Simulation summary

DFT (PBEsol) predicts that Mg2SnSiN4 in I-4 has a volume of the unit cell of 195.3 Å³ and a number of formula units Z of 2.
MACE-MPA-0 (machine-learned potential) predicts that Bi2RuFeO6 in R-3m has a unit cell volume (hexagonal axes, Z = 3) of 406.5 Å³ and a volume per atom of 13.55 Å³.
rev-vdW-DF2 predicts that Th₂IrBr₂ in R3̄m has a volume of the unit cell (hexagonal axes) of 455.9 Å³ and a number of formula units Z of 3.
PET-OMAD-S (machine-learned potential) gives YScIn₂N₄ in R3̄m a unit cell volume (hexagonal axes, Z = 3) of 302.5 Å³.
AM05 gives chalcopyrite AgTlSe2 in I-42d a unit cell volume (16 atoms) of 460.2 Å³ and a volume per atom of 28.76 Å³.
DFT (PBEsol) predicts that CsPd2As2 in C2/m has a volume of the unit cell of 256.6 Å³, a number of atoms in the cell of 10 and a volume per atom of 25.66 Å³.
DFT (LDA) predicts that β-tin elemental silicon has a conventional cell volume (4 atoms) of 59.49 Å³.
DFT (PBE) gives HfSiO4 in P21 a conventional cell volume of 511.3 Å³ and a number of atoms in the cell of 24.
DFT (r2SCAN) gives Ca₂Pt₆B in Fm3̄m a unit cell volume (36 atoms) of 572.0 Å³.
EAM (force field) predicts that TaTi₃ in I4/mmm has a volume of the unit cell of 141.6 Å³ and a number of formula units Z of 2.
hybrid DFT (HSE06) gives NaLu₂HF₆ in C2/m a unit cell volume of 1009 Å³, a number of atoms in the cell of 80 and a volume per atom of 12.61 Å³.
DFT (PBEsol) gives Cs₂NaAgF₆ in Fm3̄m a cell volume (Z = 4) of 689.5 Å³.
DFT (r2SCAN) gives Nb₄CN₃ in Pm a conventional cell volume of 95.63 Å³, a number of formula units Z of 1 and a volume per atom of 11.95 Å³.
rVV10 predicts that La₄TeSe₃Cl₄ in Fmm2 has a cell volume (48 atoms) of 1563 Å³.
hybrid DFT (HSE06) gives PtRh₄Ti₅ in P4/mmm a cell volume (10 atoms) of 148.3 Å³ and a volume per atom of 14.83 Å³.
HSE06+D3 predicts that Fe₂HfSe₄ in C2/c has a volume of the conventional unit cell of 1256 Å³, a number of atoms in the cell of 56 and a volume per atom of 22.43 Å³.